NpCdO4 [Cmmm] | r²SCAN | unit cell volume (12 atoms) 168.5 Å³ | volume per atom 14.04 Å³
B5PAsSb3 [R3m] | GGA-PBEsol | unit cell volume (hexagonal axes, 30 atoms) 470.5 Å³ | volume per atom 15.68 Å³
strontium hydride bromide [P4/nmm] | PBEsol+D3 | unit cell volume (Z = 2) 121.8 Å³
IrRh5As3 [Imm2] | r²SCAN | unit cell volume (Z = 2) 277.4 Å³
Zn3Pt2Sc [Cmmm] | GGA-PBEsol | unit cell volume (12 atoms) 190.4 Å³
Ti4MgN5 [Immm] | r²SCAN | unit cell volume (20 atoms) 190.2 Å³
ZrHf2CN2 [P3m1] | PET-OMat-S (machine-learned potential) | unit cell volume 72.94 Å³ | number of formula units Z 1 | volume per atom 12.16 Å³
Al4CuYGe2 [R-3m] | r²SCAN | unit cell volume (hexagonal axes, Z = 3) 450.0 Å³ | volume per atom 18.75 Å³
ZrAl2O5 [Cmcm] | rigid-ion Morse (force field) | unit cell volume 358.9 Å³ | number of atoms in the cell 32 | volume per atom 11.21 Å³
RbNa2Bi [Pmmn] | r²SCAN | unit cell volume 308.6 Å³ | number of formula units Z 2
SiTiN2 [R-3m] | r²SCAN | unit cell volume (hexagonal axes) 102.6 Å³ | number of formula units Z 3 | volume per atom 8.550 Å³
Ti8N7 [Fm-3m] | r²SCAN | unit cell volume (60 atoms) 604.2 Å³
TiWCu2 [P4mm] | EAM (force field) (remark: doubtful: it relaxed to a cell whose proportions differ from the given one's by over 8%) | unit cell volume (4 atoms) 58.16 Å³
NiCaS2 [Cmcm] | HSE | unit cell volume 322.9 Å³ | number of formula units Z 4 | volume per atom 20.18 Å³
Re6Ba4O19 [I23] | r²SCAN | unit cell volume 828.2 Å³ | number of formula units Z 2
Co4GeSi [P-6m2] | PET-OMat-S (machine-learned potential) | unit cell volume (6 atoms) 66.86 Å³